First-principles data

Task: estimate the DFT-LDA result for TmNi2B2C (I4/mmm).
Answer: conventional cell volume 120.6 Å³ and number of formula units Z 2

Task: estimate the DFT-LDA result for cubic perovskite MgTlF$_{3}$.
Answer: conventional cell volume 64.01 Å³, number of formula units Z 1 and volume per atom 12.80 Å³

Q: What does PET-OMAD-S (machine-learned potential) give for Ba$_{2}$CaMoO$_{6}$ (#87)?
A: The conventional cell volume is 290.6 Å³ and the number of atoms in the cell is 20.

Task: estimate the PET-OMat-S (machine-learned potential) result for AuAgSn$_{2}$ (#11).
Answer: conventional cell volume (8 atoms) 181.5 Å³

Q: What does r²SCAN give for UMn6Ge6 (Immm)?
A: The conventional cell volume (26 atoms) is 384.3 Å³ and the volume per atom is 14.78 Å³.

Q: What does r²SCAN+rVV10 give for SnGeTe$_{3}$ (#162)?
A: The conventional cell volume (Z = 2) is 317.5 Å³.

Q: What does GGA-PBE give for tetragonal tungsten silicide (#139)?
A: The conventional cell volume is 82.06 Å³, the number of formula units Z is 2 and the volume per atom is 13.68 Å³.

Task: estimate the r²SCAN result for LiBaP (P-6m2).
Answer: conventional cell volume 76.29 Å³ and number of formula units Z 1

Q: What does r²SCAN give for MgAl$_{2}$Ge$_{3}$ (#141)?
A: The conventional cell volume is 426.5 Å³, the number of formula units Z is 4 and the volume per atom is 17.77 Å³.

Task: estimate the HSE result for ScNi$_{5}$ (#65) (remark: doubtful).
Answer: conventional cell volume 147.2 Å³ and number of atoms in the cell 12

Task: estimate the r²SCAN result for ZnAlNOF$_{6}$ (#12).
Answer: conventional cell volume 503.6 Å³, number of atoms in the cell 40 and volume per atom 12.59 Å³

Task: estimate the r²SCAN result for LiCd$_{2}$SbTe (#160).
Answer: conventional cell volume (hexagonal axes) 453.4 Å³ and number of formula units Z 3

Task: estimate the GGA-PBE result for Ba$_{2}$CaReO$_{6}$ (#87).
Answer: conventional cell volume (Z = 2) 299.8 Å³

Q: What does r²SCAN+rVV10 give for GdO(OH) (gadolinium oxide hydroxide) (#160)?
A: The conventional cell volume (hexagonal axes) is 159.0 Å³ and the number of formula units Z is 3.

Q: What does HSE give for TaCu$_{2}$ (#139)?
A: The conventional cell volume is 84.21 Å³ and the number of formula units Z is 2.

Task: estimate the SevenNet-0 (machine-learned potential) result for ordered Ge$_{0.125}$Si$_{0.875}$ (#121).
Answer: conventional cell volume (16 atoms) 332.1 Å³ and volume per atom 20.75 Å³

Q: What does GGA-PBE give for AlZr$_{2}$Te$_{2}$ (#139)?
A: The conventional cell volume (10 atoms) is 239.8 Å³.

Q: What does r²SCAN give for BaSrSi (F-43m)?
A: The conventional cell volume is 481.7 Å³, the number of formula units Z is 4 and the volume per atom is 40.14 Å³.

Q: What does vdW-DF3-opt2 give for CuSO4·5H2O (P-1)?
A: The conventional cell volume (Z = 2) is 357.4 Å³ and the volume per atom is 8.510 Å³.

Q: What does r²SCAN+rVV10 give for KH$_{2}$F$_{3}$ (#152)?
A: The conventional cell volume is 258.3 Å³ and the number of formula units Z is 3.

Q: What does r²SCAN+D3(BJ) give for AgH$_{4}$MoNSe$_{4}$ (#82)?
A: The conventional cell volume is 394.8 Å³ and the number of formula units Z is 2.

Task: estimate the vdW-DF2 result for TiCoCuSn (#216).
Answer: conventional cell volume (16 atoms) 250.0 Å³

Q: What does PET-MAD-S 1.6 (machine-learned potential) give for GaAl$_{2}$N$_{3}$ (#44)?
A: The conventional cell volume is 129.0 Å³, the number of atoms in the cell is 12 and the volume per atom is 10.75 Å³.

Task: estimate the DFT-LDA result for InScO3 (P3m1).
Answer: conventional cell volume (Z = 1) 56.72 Å³ and volume per atom 11.34 Å³